crystal; symmetry; theory; result
tetragonal CsKNa2Te2 (cesium potassium sodium telluride); P4mm; r2SCAN+rVV10 shifted to the HSE06 gap; "refractive index at long wavelengths 2.05; electronic permittivity 4.20; refractive index at 589 nm 2.19; birefringence at long wavelengths 0.021; birefringence at 589 nm 0.024; Abbe number 9.2"
monoclinic LiSbSeS; Cc; r2SCAN shifted to the HSE06 gap; "refractive index at long wavelengths 5.29; electronic permittivity 28.0; birefringence at long wavelengths 3.890; birefringence at 589 nm 1.395; onset of direct absorption at 1 per μm 0.32 eV"
orthorhombic K2CaCuBr5 (potassium calcium copper bromide); Cmc2_1; r2SCAN+rVV10 shifted to the HSE06 gap; "refractive index at long wavelengths 1.77; electronic permittivity 3.13; refractive index at 589 nm 1.80; birefringence at long wavelengths 0.024; birefringence at 589 nm 0.030; Abbe number 32"
Na3CoGa3O8; R-3m; r2SCAN+U shifted to the HSE06 gap; "refractive index at long wavelengths 1.97; electronic permittivity 3.89; refractive index at 589 nm 2.06; birefringence at long wavelengths 0.192; birefringence at 589 nm 0.238; Abbe number 13"